r2SCAN+rVV10 gives MnSrBaS$_{3}$ (Pnma, #62) a shear modulus μ of 28.9 GPa, an elastic modulus (E) of 73.0 GPa, a Poisson ratio of 0.26, a density of 4.11 g/cm3, a modulus of hydrostatic compression of 51.3 GPa and a universal anisotropic index of 0.05.